{"formula": "baghdadite (Ca3ZrSi2O9)", "xc": "revPBE+D3", "remark": "of the electrons alone, at long wavelengths", "refractive index (RI)": 1.82, "birefringence": 0.0288, "expt.": "refractive index = 1.658 (baghdadite, single crystal, at 589 nm, middle principal value, natural, about 11% Ti on Zr site)"}
{"formula": "B1 PbTe", "xc": "revPBE", "remark": "of the electrons alone, at long wavelengths", "refractive index (RI)": 4.96, "birefringence": 0.000, "expt.": "refractive index = 5.5 (infrared, over 3.5-40 um)"}
{"formula": "alpha-CsCl", "sg": "Pm-3m", "xc": "PBEsol", "remark": "of the electrons alone, at long wavelengths", "refractive index (RI)": 1.73, "birefringence": 0.000, "expt.": "refractive index = 1.64 (at 589.3 nm)"}
{"formula": "orthorhombic GdFeO3", "case": "on the r2SCAN+U structure", "xc": "HSE06", "remark": "on the structure from r²SCAN+U, of the electrons alone, at long wavelengths", "refractive index (RI)": 2.26, "birefringence": 0.0420}
{"formula": "antifluorite Mg2Ge", "xc": "PBE+D3", "remark": "of the electrons alone, at long wavelengths", "refractive index (RI)": 3.98, "birefringence": 0.000, "expt.": "refractive index = 3.9 (at 550 nm, approximate value)"}
{"formula": "chalcopyrite CuGaS2", "case": "on the r2SCAN structure", "xc": "r2SCAN with independent particles and HSE06's gap, at 589 nm", "refractive index (RI)": 2.81, "birefringence": 0.0185, "expt.": "refractive index = 2.67 (chalcopyrite), size of the birefringence = 0.0057 (ne < no)"}
{"formula": "RbLu7Ga6Si2O24", "sg": "C2", "xc": "r2SCANh, of the electrons alone, at long wavelengths", "refractive index (RI)": 1.793, "birefringence": 0.075}
{"formula": "γ-AgI", "case": "on the r2SCAN+rVV10 structure", "xc": "HSE06", "remark": "on the structure from r²SCAN+rVV10, of the electrons alone, at long wavelengths", "refractive index (RI)": 2.10, "birefringence": 0.000, "expt.": "refractive index = 2.22 (sphalerite, at 589 nm); AgI (iodyrite, P63mc): size of the birefringence = 0.01 (single crystal, at 589 nm)"}
{"formula": "gamma-Fe2WO6", "xc": "HSE06, on the structure from r2SCAN+U, of the electrons alone, at long wavelengths", "refractive index (RI)": 2.356, "birefringence": 0.144}